DFT-r2SCAN gives Bi5Ru2O12 (space group C2/m, #12) a Neel temperature of 52 K, a magnetic transition temperature (MFA) of 559 K and a Weiss temperature θW of -1.1 K.
DFT-r2SCAN predicts that LaVSn3 (space group P6_3/mmc, #194) has a Neel temperature of 934 K, a magnetic transition temperature (MFA) of 1370 K, a Weiss temperature θW of -691 K, a magnon energy bandwidth of 465 meV and a largest spin-wave velocity of 150 km/s.
DFT-r2SCAN gives CaCuCrSe3 (space group P21/m) a Neel temperature of 92 K, a magnetic transition temperature (MFA) of 215 K, a Weiss temperature θW of 191 K, a magnon energy bandwidth of 58 meV, a largest spin-wave velocity of 4.1 km/s and a lowest magnon propagation speed of 0.84 km/s.
r2SCAN+U predicts that ZnFe2(AsO4)2(OH)2 (space group P2_1/c, #14) has a Neel temperature of 68 K, a magnetic transition temperature (MFA) of 155 K, a Weiss temperature θW of -194 K, a magnon energy bandwidth of 17 meV, a largest spin-wave velocity of 8.3 km/s and a lowest magnon propagation speed of 0.88 km/s.
r2SCAN+U+rVV10 predicts that TiCl3 (space group P-1) has a Neel temperature of 5.5 K, a magnetic transition temperature (MFA) of 37 K, a Weiss temperature θW of -24 K, a magnon energy bandwidth of 13 meV, a largest spin-wave velocity of 4.0 km/s and a lowest magnon propagation speed of 1.2 km/s.
DFT-r2SCAN gives ScTiAu4 (space group P4/mmm, #123) a Neel temperature of 75 K, a magnetic transition temperature (MFA) of 118 K, a Weiss temperature θW of 114 K and a magnon energy bandwidth of 146 meV.
DFT-r2SCAN gives MgZnRhO4 (space group Imma, #74) a Neel temperature of 48 K, a magnetic transition temperature (MFA) of 67 K and a magnon energy bandwidth of 52 meV.
DFT-r2SCAN gives VZn2 (space group I4/mmm, #139) (remark: The state that began with all its spins parallel has lost its moments, and lies 141 meV per spin above this order in r2SCAN, which is far less than parallel spins do in the model. So its spins don't follow the model, and none of these values can be relied on) a Neel temperature of 732 K, a magnetic transition temperature (MFA) of 1430 K, a Weiss temperature θW of -1650 K, a magnon energy bandwidth of 537 meV and a largest spin-wave velocity of 180 km/s.
r2SCAN+U gives Na4Cu3FeO8 (space group R-3m, #166) a Neel temperature of 172 K, a magnetic transition temperature (MFA) of 380 K, a Weiss temperature θW of 244 K, a magnon energy bandwidth of 191 meV, a largest spin-wave velocity of 2.0 km/s and a lowest magnon propagation speed of 1.1 km/s.
DFT-r2SCAN predicts that LaVGe3 (space group P63/mmc) has a Neel temperature of 656 K, a magnetic transition temperature (MFA) of 1080 K, a magnon energy bandwidth of 418 meV, a largest spin-wave velocity of 130 km/s and a lowest magnon propagation speed of 100 km/s.
DFT-r2SCAN gives Ba2BiCu3O6 (space group P4/mmm, #123) a Neel temperature of 198 K, a magnetic transition temperature (MFA) of 351 K, a Weiss temperature θW of -321 K, a magnon energy bandwidth of 397 meV and a largest spin-wave velocity of 120 km/s.
r2SCAN+U predicts that Na3Cu2IrO6 (space group C2/m, #12) has a Neel temperature of 33 K, a magnetic transition temperature (MFA) of 244 K and a Weiss temperature θW of 192 K.
r2SCAN+U predicts that MnTiSnO6 (space group P4_2nm, #102) has a Neel temperature of 11 K, a magnetic transition temperature (MFA) of 17 K, a Weiss temperature θW of 8.0 K, a magnon energy bandwidth of 4.2 meV, a largest spin-wave velocity of 0.67 km/s and a lowest magnon propagation speed of 0.55 km/s.
DFT-r2SCAN gives Cu3(P2O7)2 (space group P-1) a Neel temperature of 69 K, a magnetic transition temperature (MFA) of 135 K, a Weiss temperature θW of -36 K, a magnon energy bandwidth of 88 meV, a largest spin-wave velocity of 12 km/s and a lowest magnon propagation speed of 5.5 km/s.
Measurements on Sr2Fe2O5 (brownmillerite, Ima2) find a Néel temperature of 700 K (approximate). DFT-r2SCAN gives Sr2Fe2O5 (space group Fmmm, #69) a Neel temperature of 557 K, a magnetic transition temperature (MFA) of 851 K, a Weiss temperature θW of -770 K, a magnon energy bandwidth of 113 meV and a lowest magnon propagation speed of 23 km/s.
DFT-r2SCAN gives Sr2LaCu3O6 (space group P4/mmm) a Neel temperature of 202 K, a magnetic transition temperature (MFA) of 360 K, a Weiss temperature θW of -319 K, a magnon energy bandwidth of 433 meV, a largest spin-wave velocity of 130 km/s and a lowest magnon propagation speed of 12 km/s.
r2SCAN+U predicts that K3CdNi2F9 (space group P-3m1) has a Neel temperature of 64 K, a magnetic transition temperature (MFA) of 126 K, a Weiss temperature θW of -141 K, a magnon energy bandwidth of 32 meV, a largest spin-wave velocity of 11 km/s and a lowest magnon propagation speed of 7.5 km/s.
r2SCAN+rVV10 gives Cs3RuCl7 (space group P4/mbm, #127) a Neel temperature of 12 K, a magnetic transition temperature (MFA) of 18 K, a Weiss temperature θW of 0.036 K, a magnon energy bandwidth of 6.9 meV, a largest spin-wave velocity of 2.5 km/s and a lowest magnon propagation speed of 1.7 km/s.
r2SCAN+U gives Cu(HSeO3)2 (space group P21/c) a Neel temperature of 21 K, a magnetic transition temperature (MFA) of 38 K, a Weiss temperature θW of -36 K, a magnon energy bandwidth of 20 meV, a largest spin-wave velocity of 13 km/s and a lowest magnon propagation speed of 1.7 km/s.
DFT-r2SCAN gives BaGd2Si3O10 (space group P2_1/m, #11) a Neel temperature of 1.1 K, a magnetic transition temperature (MFA) of 5.6 K, a Weiss temperature θW of -5.4 K, a magnon energy bandwidth of 0.37 meV, a largest spin-wave velocity of 0.16 km/s and a lowest magnon propagation speed of 0.03 km/s.
r2SCAN+U gives CoW(PO4)2 (space group P2_1/m, #11) a Neel temperature of 38 K, a magnetic transition temperature (MFA) of 65 K, a Weiss temperature θW of -75 K, a magnon energy bandwidth of 19 meV, a largest spin-wave velocity of 4.1 km/s and a lowest magnon propagation speed of 1.9 km/s.
r2SCAN+U predicts that FrNiVF6 (space group Imma, #74) has a Neel temperature of 3.2 K, a magnetic transition temperature (MFA) of 28 K, a Weiss temperature θW of -43 K, a magnon energy bandwidth of 8.9 meV and a largest spin-wave velocity of 4.0 km/s.
DFT-r2SCAN gives SrLaCrO4 (space group I4mm, #107) a Neel temperature of 163 K, a magnetic transition temperature (MFA) of 394 K, a Weiss temperature θW of -404 K, a magnon energy bandwidth of 70 meV and a largest spin-wave velocity of 29 km/s.
r2SCAN+U+rVV10 gives RbMgMnBr5 (space group C2/c, #15) a Neel temperature of 2.6 K, a magnetic transition temperature (MFA) of 3.4 K, a Weiss temperature θW of -3.4 K, a magnon energy bandwidth of 0.35 meV, a largest spin-wave velocity of 0.27 km/s and a lowest magnon propagation speed of 0.14 km/s.
DFT-r2SCAN gives Sr3MgRu2O9 (space group P21/c) a Neel temperature of 198 K, a magnetic transition temperature (MFA) of 362 K, a Weiss temperature θW of -584 K, a magnon energy bandwidth of 74 meV and a largest spin-wave velocity of 39 km/s.
DFT-r2SCAN gives FeRuSb4 (space group P2/m, #10) (remark: With all its spins parallel, the crystal lies 41 meV per spin above this order in r2SCAN, which is far less than in the model. So its spins don't follow the model, and none of these values can be relied on) a Neel temperature of 283 K, a magnetic transition temperature (MFA) of 488 K, a Weiss temperature θW of -571 K and a magnon energy bandwidth of 237 meV.
DFT-r2SCAN predicts that Mg6CoVO8 (space group P4/mmm, #123) has a Neel temperature of 245 K, a magnetic transition temperature (MFA) of 355 K, a Weiss temperature θW of -315 K, a magnon energy bandwidth of 68 meV, a largest spin-wave velocity of 28 km/s and a lowest magnon propagation speed of 15 km/s.
r2SCAN+U+rVV10 predicts that K2MoOCl5 (potassium oxopentachloromolybdate(V)) (space group Pnma, #62) has a Neel temperature of 2.0 K, a magnetic transition temperature (MFA) of 5.6 K, a Weiss temperature θW of -5.3 K, a magnon energy bandwidth of 2.9 meV, a largest spin-wave velocity of 2.1 km/s and a lowest magnon propagation speed of 0.57 km/s.
r2SCAN+rVV10 predicts that LaGd3O4Br4 (space group Amm2, #38) has a Neel temperature of 2.2 K, a magnetic transition temperature (MFA) of 11 K, a Weiss temperature θW of -18 K, a magnon energy bandwidth of 1.0 meV and a largest spin-wave velocity of 0.22 km/s.
r2SCAN+U gives La2NiTiO6 (space group P21/c) a Neel temperature of 15 K, a magnetic transition temperature (MFA) of 23 K, a Weiss temperature θW of -21 K, a magnon energy bandwidth of 6.2 meV and a largest spin-wave velocity of 4.0 km/s.
r2SCAN+U predicts that AlVWO6 (space group P-31c) has a Neel temperature of 2.8 K, a magnetic transition temperature (MFA) of 10 K, a Weiss temperature θW of -5.4 K, a magnon energy bandwidth of 2.9 meV, a largest spin-wave velocity of 1.3 km/s and a lowest magnon propagation speed of 0.25 km/s.
DFT-r2SCAN predicts that Cd3MnTe4 (space group Pmm2, #25) has a Neel temperature of 46 K, a magnetic transition temperature (MFA) of 99 K, a Weiss temperature θW of -103 K, a magnon energy bandwidth of 10 meV, a largest spin-wave velocity of 7.0 km/s and a lowest magnon propagation speed of 2.7 km/s.